Computed values

Calculations on electrons in Ba(BF4)(PF6) (P-62m) with HSE06+SOC yield a Seebeck coefficient at 300 K and a carrier concentration of 1e+18 cm⁻³ of -432 μV/K, a Seebeck coefficient at 300 K and a carrier concentration of 1e+19 cm⁻³ of -239 μV/K and a Seebeck coefficient at 300 K and a carrier concentration of 1e+20 cm⁻³ of -82 μV/K.
With HSE06+SOC, we obtain for valence-band holes in rock-salt KBr (Fm-3m, #225) a Seebeck coefficient at 300 K and a carrier concentration of 1e+18 cm⁻³ of 647 μV/K, a Seebeck coefficient at 300 K and a carrier concentration of 1e+19 cm⁻³ of 449 μV/K, a Seebeck coefficient at 300 K and a carrier concentration of 1e+20 cm⁻³ of 256 μV/K and a Seebeck coefficient at 300 K and a carrier concentration of 1e+21 cm⁻³ of 96 μV/K.
With r2SCAN+SOC, we obtain for holes in BiRhO3 (Pnma) (remark: The undoped crystal's own electrons and holes change the coefficient by 10 μV/K or more up to 10¹⁹ per cm³ at 600 K and up to 10²⁰ at 900 K, and the second set's often at heavier doping and lower temperature too. Those values, of which some even have their sign reversed, hang on the gap, and on giving electrons and holes the same relaxation time. r2SCAN usually makes a gap too narrow. HSE06 gives these bands a gap of 1.65 eV) a Seebeck coefficient at 300 K and a carrier concentration of 1e+18 cm⁻³ of 684 μV/K, a Seebeck coefficient at 300 K and a carrier concentration of 1e+19 cm⁻³ of 486 μV/K, a Seebeck coefficient at 300 K and a carrier concentration of 1e+20 cm⁻³ of 291 μV/K and a Seebeck coefficient at 300 K and a carrier concentration of 1e+21 cm⁻³ of 117 μV/K.
With r2SCAN+SOC, we obtain for electrons in the conduction band of SiTe (Cmc2_1, #36) (remark: The undoped crystal's own electrons and holes change the coefficient by 10 μV/K or more up to 10¹⁸ per cm³ at 600 K and up to 10¹⁹ at 900 K, and the second set's often at heavier doping and lower temperature too. Those values hang on the gap, and on giving electrons and holes the same relaxation time. r2SCAN usually makes a gap too narrow. HSE06 gives these bands a gap of 0.91 eV) a Seebeck coefficient at 300 K and a carrier concentration of 1e+18 cm⁻³ of -420 μV/K, a Seebeck coefficient at 300 K and a carrier concentration of 1e+19 cm⁻³ of -228 μV/K, a Seebeck coefficient at 300 K and a carrier concentration of 1e+20 cm⁻³ of -76 μV/K and a Seebeck coefficient at 300 K and a carrier concentration of 1e+21 cm⁻³ of -30 μV/K.
Calculations on electrons in Li2MoO4 (R-3) with HSE06+SOC (remark: The electrons are so heavy that they may hop rather than move in bands, which the calculation assumes) yield a Seebeck coefficient at 300 K and a carrier concentration of 1e+18 cm⁻³ of -755 μV/K, a Seebeck coefficient at 300 K and a carrier concentration of 1e+19 cm⁻³ of -557 μV/K, a Seebeck coefficient at 300 K and a carrier concentration of 1e+20 cm⁻³ of -359 μV/K and a Seebeck coefficient at 300 K and a carrier concentration of 1e+21 cm⁻³ of -167 μV/K.
With r2SCAN+SOC, we obtain for valence-band holes in Ga4TiO8 (C2/m, #12) (remark: The holes are so heavy that they may hop rather than move in bands, which the calculation assumes) a Seebeck coefficient at 300 K and a carrier concentration of 1e+18 cm⁻³ of 710 μV/K, a Seebeck coefficient at 300 K and a carrier concentration of 1e+19 cm⁻³ of 512 μV/K, a Seebeck coefficient at 300 K and a carrier concentration of 1e+20 cm⁻³ of 316 μV/K and a Seebeck coefficient at 300 K and a carrier concentration of 1e+21 cm⁻³ of 135 μV/K.
Calculations on electrons in Mg(ClO3)2·2H2O (P21/c) with HSE06+SOC yield a Seebeck coefficient at 300 K and a carrier concentration of 1e+18 cm⁻³ of -663 μV/K, a Seebeck coefficient at 300 K and a carrier concentration of 1e+19 cm⁻³ of -465 μV/K, a Seebeck coefficient at 300 K and a carrier concentration of 1e+20 cm⁻³ of -271 μV/K and a Seebeck coefficient at 300 K and a carrier concentration of 1e+21 cm⁻³ of -108 μV/K.
With HSE06+SOC, we obtain for holes in K2Pb2O3 (I213) a Seebeck coefficient at 300 K and a carrier concentration of 1e+18 cm⁻³ of 339 μV/K, a Seebeck coefficient at 300 K and a carrier concentration of 1e+19 cm⁻³ of 157 μV/K and a Seebeck coefficient at 300 K and a carrier concentration of 1e+20 cm⁻³ of 46 μV/K.
Calculations on electrons in the conduction band of C2H8NNaO6P2 (P-1, #2) with HSE06+SOC yield a Seebeck coefficient at 300 K and a carrier concentration of 1e+18 cm⁻³ of -465 μV/K, a Seebeck coefficient at 300 K and a carrier concentration of 1e+19 cm⁻³ of -270 μV/K, a Seebeck coefficient at 300 K and a carrier concentration of 1e+20 cm⁻³ of -102 μV/K and a Seebeck coefficient at 300 K and a carrier concentration of 1e+21 cm⁻³ of -21 μV/K.
With r2SCAN+SOC, we obtain for electrons in the conduction band of BiPdSbO6 (P-31c, #163) (remark: The undoped crystal's own electrons and holes change the coefficient by 10 μV/K or more up to 10¹⁸ per cm³ at 900 K, and the second set's often at heavier doping and lower temperature too. Those values hang on the gap, and on giving electrons and holes the same relaxation time. r2SCAN usually makes a gap too narrow. HSE06 gives these bands a gap of 2.10 eV) a Seebeck coefficient at 300 K and a carrier concentration of 1e+18 cm⁻³ of -709 μV/K, a Seebeck coefficient at 300 K and a carrier concentration of 1e+19 cm⁻³ of -510 μV/K, a Seebeck coefficient at 300 K and a carrier concentration of 1e+20 cm⁻³ of -311 μV/K and a Seebeck coefficient at 300 K and a carrier concentration of 1e+21 cm⁻³ of -112 μV/K.
Calculations on valence-band holes in Sb8Se3S9 (P-1, #2) with r2SCAN+SOC (remark: The undoped crystal's own electrons and holes change the coefficient by 10 μV/K or more up to 10¹⁸ per cm³ at 900 K, and the second set's often at heavier doping and lower temperature too. Those values hang on the gap, and on giving electrons and holes the same relaxation time. r2SCAN usually makes a gap too narrow. In the DFT code and without spin-orbit coupling, HSE06 gives these bands a gap of 1.68 eV) yield a Seebeck coefficient at 300 K and a carrier concentration of 1e+18 cm⁻³ of 576 μV/K, a Seebeck coefficient at 300 K and a carrier concentration of 1e+19 cm⁻³ of 379 μV/K, a Seebeck coefficient at 300 K and a carrier concentration of 1e+20 cm⁻³ of 193 μV/K and a Seebeck coefficient at 300 K and a carrier concentration of 1e+21 cm⁻³ of 62 μV/K.
With HSE06+SOC, we obtain for electrons in the conduction band of CaC2O2N2 (R3c, #161) a Seebeck coefficient at 300 K and a carrier concentration of 1e+18 cm⁻³ of -738 μV/K, a Seebeck coefficient at 300 K and a carrier concentration of 1e+19 cm⁻³ of -539 μV/K, a Seebeck coefficient at 300 K and a carrier concentration of 1e+20 cm⁻³ of -340 μV/K and a Seebeck coefficient at 300 K and a carrier concentration of 1e+21 cm⁻³ of -137 μV/K.
With r2SCAN+SOC, we obtain for electrons in the conduction band of BaPtTeO6 (P312, #149) a Seebeck coefficient at 300 K and a carrier concentration of 1e+18 cm⁻³ of -578 μV/K, a Seebeck coefficient at 300 K and a carrier concentration of 1e+19 cm⁻³ of -381 μV/K, a Seebeck coefficient at 300 K and a carrier concentration of 1e+20 cm⁻³ of -203 μV/K and a Seebeck coefficient at 300 K and a carrier concentration of 1e+21 cm⁻³ of -101 μV/K.
With HSE06+SOC, we obtain for electrons in the conduction band of InAl7N8 (Cm, #8) a Seebeck coefficient at 300 K and a carrier concentration of 1e+18 cm⁻³ of -336 μV/K, a Seebeck coefficient at 300 K and a carrier concentration of 1e+19 cm⁻³ of -154 μV/K and a Seebeck coefficient at 300 K and a carrier concentration of 1e+20 cm⁻³ of -42 μV/K.
Calculations on electrons in the conduction band of AgIn3Se5 (P1, #1) with HSE06+SOC yield a Seebeck coefficient at 300 K and a carrier concentration of 1e+18 cm⁻³ of -238 μV/K, a Seebeck coefficient at 300 K and a carrier concentration of 1e+19 cm⁻³ of -86 μV/K and a Seebeck coefficient at 300 K and a carrier concentration of 1e+20 cm⁻³ of -24 μV/K.
With HSE06+SOC, we obtain for electrons in the conduction band of anti-Ruddlesden–Popper Ca4As2O (I4/mmm, #139) a Seebeck coefficient at 300 K and a carrier concentration of 1e+18 cm⁻³ of -361 μV/K, a Seebeck coefficient at 300 K and a carrier concentration of 1e+19 cm⁻³ of -175 μV/K and a Seebeck coefficient at 300 K and a carrier concentration of 1e+20 cm⁻³ of -51 μV/K.
Calculations on electrons in the conduction band of Y2SnSe4 (C2/m, #12) with HSE06+SOC yield a Seebeck coefficient at 300 K and a carrier concentration of 1e+18 cm⁻³ of -541 μV/K, a Seebeck coefficient at 300 K and a carrier concentration of 1e+19 cm⁻³ of -344 μV/K, a Seebeck coefficient at 300 K and a carrier concentration of 1e+20 cm⁻³ of -159 μV/K and a Seebeck coefficient at 300 K and a carrier concentration of 1e+21 cm⁻³ of -36 μV/K.
Calculations on valence-band holes in AgCO2 (P2_1/c, #14) with HSE06+SOC yield a Seebeck coefficient at 300 K and a carrier concentration of 1e+18 cm⁻³ of 777 μV/K, a Seebeck coefficient at 300 K and a carrier concentration of 1e+19 cm⁻³ of 579 μV/K, a Seebeck coefficient at 300 K and a carrier concentration of 1e+20 cm⁻³ of 382 μV/K and a Seebeck coefficient at 300 K and a carrier concentration of 1e+21 cm⁻³ of 190 μV/K.
With HSE06+SOC, we obtain for holes in MgZnSn2As4 (I-4) a Seebeck coefficient at 300 K and a carrier concentration of 1e+18 cm⁻³ of 449 μV/K, a Seebeck coefficient at 300 K and a carrier concentration of 1e+19 cm⁻³ of 259 μV/K, a Seebeck coefficient at 300 K and a carrier concentration of 1e+20 cm⁻³ of 106 μV/K and a Seebeck coefficient at 300 K and a carrier concentration of 1e+21 cm⁻³ of 41 μV/K.
Calculations on electrons in the conduction band of AgCdInSe3 (Cm, #8) with HSE06+SOC yield a Seebeck coefficient at 300 K and a carrier concentration of 1e+18 cm⁻³ of -202 μV/K and a Seebeck coefficient at 300 K and a carrier concentration of 1e+19 cm⁻³ of -68 μV/K.
Calculations on valence-band holes in ScRhSi2 (Pnma, #62) with r2SCAN+SOC (remark: The undoped crystal's own electrons and holes change the coefficient by 10 μV/K or more up to 10²¹ per cm³ at 300 K, up to 10²¹ at 600 K and up to 10²¹ at 900 K, and the second set's often at heavier doping and lower temperature too. Those values hang on the overlap, and on giving electrons and holes the same relaxation time. HSE06 gives these bands no gap) yield a Seebeck coefficient at 300 K and a carrier concentration of 1e+18 cm⁻³ of 2 μV/K, a Seebeck coefficient at 300 K and a carrier concentration of 1e+19 cm⁻³ of 2 μV/K, a Seebeck coefficient at 300 K and a carrier concentration of 1e+20 cm⁻³ of 1 μV/K and a Seebeck coefficient at 300 K and a carrier concentration of 1e+21 cm⁻³ of 1 μV/K.
Calculations on electrons in tetragonal PbTiO3 (P4mm) with HSE06+SOC yield a Seebeck coefficient at 300 K and a carrier concentration of 1e+18 cm⁻³ of -605 μV/K, a Seebeck coefficient at 300 K and a carrier concentration of 1e+19 cm⁻³ of -407 μV/K, a Seebeck coefficient at 300 K and a carrier concentration of 1e+20 cm⁻³ of -210 μV/K and a Seebeck coefficient at 300 K and a carrier concentration of 1e+21 cm⁻³ of -45 μV/K.
Calculations on electrons in C6H5O3PSn (Cc) with HSE06+SOC yield a Seebeck coefficient at 300 K and a carrier concentration of 1e+18 cm⁻³ of -676 μV/K, a Seebeck coefficient at 300 K and a carrier concentration of 1e+19 cm⁻³ of -478 μV/K, a Seebeck coefficient at 300 K and a carrier concentration of 1e+20 cm⁻³ of -284 μV/K and a Seebeck coefficient at 300 K and a carrier concentration of 1e+21 cm⁻³ of -108 μV/K.
Calculations on electrons in the conduction band of CsVO3 (Pbcm, #57) with r2SCAN+SOC (remark: The electrons are so heavy that they may hop rather than move in bands, which the calculation assumes) yield a Seebeck coefficient at 300 K and a carrier concentration of 1e+18 cm⁻³ of -770 μV/K, a Seebeck coefficient at 300 K and a carrier concentration of 1e+19 cm⁻³ of -571 μV/K, a Seebeck coefficient at 300 K and a carrier concentration of 1e+20 cm⁻³ of -374 μV/K and a Seebeck coefficient at 300 K and a carrier concentration of 1e+21 cm⁻³ of -181 μV/K.